Calculated properties

At the hybrid DFT (HSE06) level, Ni(PF6)2 (P-1) shows a computed lowest direct bandgap of 6.36 eV. At the r2SCAN+U level, Mn7F16 (R-3) shows a computed lowest direct bandgap of 1.18 eV. At the HSEsol level, NbBr5 (P-1) shows a computed lowest direct bandgap of 2.64 eV. According to hybrid DFT (HSE06), Sr4Hf3O10 (I4/mmm) has a computed lowest direct bandgap of 5.53 eV and a computed band gap with SOC of 5.27 eV. According to hybrid DFT (HSE06), KInGa2Br8 (P-3) has a computed lowest direct bandgap of 3.60 eV and a computed band gap with SOC of 3.57 eV. According to hybrid DFT (HSE06), KSrCoCl5 (C2/c) has a computed lowest direct bandgap of 4.76 eV. At the r2SCAN+rVV10 level, zircon-type ytterbium orthophosphate shows a computed lowest direct bandgap of 0.98 eV. At the hybrid DFT (HSE06) level, Cd2Sn2SbP3 (C2) shows a computed lowest direct bandgap of 0.75 eV and a computed band gap with SOC of 0.68 eV.